Calculated properties

formula	symmetry	method	result
ScNbO4	P-4m2	GGA-PBE	unit-cell volume (Z = 1) 65.21 Å³
Sb2Po3	R-3m	r2SCAN+D4	unit cell volume (hexagonal axes, 15 atoms) 523.5 Å³; volume per atom 34.90 Å³
YGeTe4	Cmc2_1	r2SCAN+rVV10	unit-cell volume (Z = 4) 762.0 Å³
Ta2CrRu	Fm-3m	LDA	unit cell volume (Z = 4) 234.1 Å³
zirconium diarsenide	Pnma	MACE-MPA-0 (machine-learned potential)	unit cell volume (Z = 4) 229.6 Å³
SiIn	I-4m2	LDA	conventional cell volume (Z = 2) 80.70 Å³
ordered PdSi2.5Ge0.5P2	P1	HSE	cell volume 206.8 Å³; number of atoms in the cell 12
Cs6GaSb3	P2_1/m	r2SCAN+rVV10	unit-cell volume 865.8 Å³; number of atoms in the cell 20
CsCl-type AlRu	-	GGA-PBEsol	volume of the conventional unit cell 26.41 Å³; number of atoms in the cell 2
Li2FeCoO4	I-4m2	PET-OMat-S (machine-learned potential)	conventional cell volume (16 atoms) 144.0 Å³
HfWN2	P-6m2	r²SCAN	conventional cell volume (4 atoms) 43.12 Å³
ZrPdB	F-43m	r²SCAN	cell volume V (12 atoms) 180.5 Å³
TiTa2Al9	Fmmm	PET-OMat-S (machine-learned potential)	unit cell volume (48 atoms) 765.3 Å³
KNbOBr2Cl2	C2	r2SCAN+rVV10	cell volume V (14 atoms) 357.4 Å³; volume per atom 25.53 Å³
MnFeAs	P-62m	GGA-PBE	cell volume V 117.1 Å³; number of atoms in the cell 9
Ta4Co	I4/m	MACE-MPA-0 (machine-learned potential)	unit cell volume 166.0 Å³; number of formula units Z 2
Y4N2Te3	C2/m	r²SCAN	unit-cell volume (18 atoms) 474.7 Å³; volume per atom 26.37 Å³
Rb2PuCl6	P-3m1	HSE	cell volume V 288.3 Å³; number of formula units Z 1
NaPtCu	P4/nmm	r2SCAN+rVV10	cell volume V 106.4 Å³; number of formula units Z 2
T2-MgAl2C2	-	r²SCAN	conventional cell volume 57.00 Å³; number of atoms in the cell 5
3R-WS2	R3m	LDA	unit-cell volume (hexagonal axes) 153.4 Å³; number of formula units Z 3; volume per atom 17.05 Å³
fluorite-type platinum dialuminide	Fm-3m	GGA-PBEsol	volume of the unit cell (12 atoms) 205.0 Å³; volume per atom 17.09 Å³
molybdenum boron carbide	Cmcm	r2SCAN0	cell volume 161.4 Å³; number of formula units Z 4; volume per atom 10.09 Å³
Be2Zn2TeS3	Cm	r²SCAN	unit cell volume 304.9 Å³; number of formula units Z 2
Ba2Ni3O5	I-4m2	r²SCAN	unit cell volume 294.8 Å³; number of formula units Z 2; volume per atom 14.74 Å³
BaGa2H	P3m1	r²SCAN	unit-cell volume 86.28 Å³; number of formula units Z 1
CdMg	P-6m2	GGA-PBE	unit cell volume 44.30 Å³; number of formula units Z 1
Ca2Ag3Sn	R-3m	r²SCAN	unit cell volume (hexagonal axes) 411.7 Å³; number of formula units Z 3
Li2AgPb	F-43m	LDA	unit cell volume 278.9 Å³; number of atoms in the cell 16
BaTa2O6	P-31m	r²SCAN	volume of the conventional unit cell 141.2 Å³; number of atoms in the cell 9; volume per atom 15.69 Å³
LaAgO	P4/nmm	MACE-MPA-0 (machine-learned potential)	unit cell volume (Z = 2) 127.7 Å³
TaW	R-3m	PET-OMat-S (machine-learned potential)	conventional cell volume (hexagonal axes) 105.5 Å³; number of atoms in the cell 6